Computed values

According to r²SCAN+U, CrPdAgO4 (space group #74) (600 K) has an ω at 50% κph accumulation of 100 cm^-1 and an ω at 90% κph accumulation of 309 cm^-1.

At the r2SCAN level, gadolinium pyrosilicate (space group #12) (300 K) shows an ω at 50% κph accumulation of 60 cm^-1 and an ω at 90% κph accumulation of 199 cm^-1.

According to r²SCAN+U, Al2FeTeO8 (space group #65) (300 K) has an ω at 50% κph accumulation of 117 cm^-1 and an ω at 90% κph accumulation of 335 cm^-1.

According to r2SCAN, post-perovskite magnesium metagermanate (300 K) has an ω at 50% κph accumulation of 121 cm^-1 and an ω at 90% κph accumulation of 418 cm^-1.

At the r²SCAN+rVV10 level, barium trisulfide (space group #113) (600 K) shows an ω at 50% κph accumulation of 37 cm^-1 and an ω at 90% κph accumulation of 85 cm^-1.

According to r²SCAN+rVV10, Rb2MnCrS4 (space group Fddd) (at 300 K) has an ω at 50% κph accumulation of 60 cm^-1 and an ω at 90% κph accumulation of 181 cm^-1.

At the r²SCAN+U level, VGaF6 (space group #148) (300 K) shows an ω at 50% κph accumulation of 80 cm^-1 and an ω at 90% κph accumulation of 243 cm^-1.

According to r2SCAN, Al2BaTeO6 (space group #15) (600 K) has an ω at 50% κph accumulation of 55 cm^-1 and an ω at 90% κph accumulation of 323 cm^-1.

According to r2SCAN, RhInMgO4 (space group #91) (600 K) has an ω at 50% κph accumulation of 61 cm^-1 and an ω at 90% κph accumulation of 133 cm^-1.

According to r2SCAN, Ba3ZrF10 (space group Cmcm) (at 300 K) has an ω at 50% κph accumulation of 51 cm^-1 and an ω at 90% κph accumulation of 370 cm^-1.

According to r2SCAN, SnCdCu2Se2S2 (space group #42) (300 K) has an ω at 50% κph accumulation of 26 cm^-1 and an ω at 90% κph accumulation of 58 cm^-1.

According to r²SCAN+U, Pd2NiAgO6 (space group #12) (300 K) has an ω at 50% κph accumulation of 121 cm^-1 and an ω at 90% κph accumulation of 268 cm^-1.

According to r²SCAN+rVV10, cesium hexachloroselenate (space group #225) (300 K) has an ω at 50% κph accumulation of 36 cm^-1 and an ω at 90% κph accumulation of 264 cm^-1.

According to r2SCAN, GaZnPS (space group #160) (300 K) has an ω at 50% κph accumulation of 49 cm^-1 and an ω at 90% κph accumulation of 112 cm^-1.

At the r2SCAN level, Ba7TiB6O18 (space group #148) (600 K) shows an ω at 50% κph accumulation of 38 cm^-1 and an ω at 90% κph accumulation of 256 cm^-1.

At the r2SCAN level, anti-rutile dititanium nitride (600 K) shows an ω at 50% κph accumulation of 164 cm^-1 and an ω at 90% κph accumulation of 239 cm^-1.

According to r²SCAN+rVV10, Ga4TeSe3 (space group #186) (600 K) has an ω at 50% κph accumulation of 52 cm^-1 and an ω at 90% κph accumulation of 90 cm^-1.

According to r2SCAN, HfPtBa2O6 (space group #225) (600 K) has an ω at 50% κph accumulation of 78 cm^-1 and an ω at 90% κph accumulation of 237 cm^-1.

At the r2SCAN level, β-cadmium oxalate (300 K) shows an ω at 50% κph accumulation of 57 cm^-1 and an ω at 90% κph accumulation of 129 cm^-1.

At the r²SCAN+rVV10 level, BaSrMgAsP (space group Cmc21) (at 600 K) shows an ω at 50% κph accumulation of 41 cm^-1 and an ω at 90% κph accumulation of 130 cm^-1.

At the r2SCAN level, Pb2Sb2O7 (space group Ima2) (at 300 K) shows an ω at 50% κph accumulation of 62 cm^-1 and an ω at 90% κph accumulation of 363 cm^-1.

According to r²SCAN+rVV10, 2H-tungsten diselenide (300 K) has an ω at 50% κph accumulation of 68 cm^-1 and an ω at 90% κph accumulation of 109 cm^-1.

According to r2SCAN, black dioptase (copper metasilicate) (600 K) has an ω at 50% κph accumulation of 56 cm^-1 and an ω at 90% κph accumulation of 178 cm^-1.

At the r²SCAN+rVV10 level, Ba3Cu2Zn2As4 (space group P-3m1) (at 300 K) shows an ω at 50% κph accumulation of 43 cm^-1 and an ω at 90% κph accumulation of 98 cm^-1.

According to r²SCAN+rVV10, TlV3O12Se2 (space group #173) (600 K) has an ω at 50% κph accumulation of 120 cm^-1 and an ω at 90% κph accumulation of 514 cm^-1.

According to r²SCAN+rVV10, InSe3 (space group P1) (at 600 K) has an ω at 50% κph accumulation of 26 cm^-1 and an ω at 90% κph accumulation of 72 cm^-1.

According to r²SCAN+rVV10, AlLa3S6 (space group #36) (300 K) has an ω at 50% κph accumulation of 38 cm^-1 and an ω at 90% κph accumulation of 87 cm^-1.

According to r²SCAN+U, VP2O7 (space group #4) (300 K) has an ω at 50% κph accumulation of 79 cm^-1 and an ω at 90% κph accumulation of 273 cm^-1.

According to r²SCAN+rVV10, Nb3SeBr7 (space group P3m1) (at 600 K) has an ω at 50% κph accumulation of 37 cm^-1 and an ω at 90% κph accumulation of 77 cm^-1.

According to r2SCAN, MgGeB2O6 (space group #148) (600 K) has an ω at 50% κph accumulation of 134 cm^-1 and an ω at 90% κph accumulation of 338 cm^-1.

According to r²SCAN+rVV10, TaBa2As3 (space group #63) (300 K) has an ω at 50% κph accumulation of 45 cm^-1 and an ω at 90% κph accumulation of 106 cm^-1.

At the r²SCAN+rVV10 level, InYSeS (space group #160) (300 K) shows an ω at 50% κph accumulation of 36 cm^-1 and an ω at 90% κph accumulation of 160 cm^-1.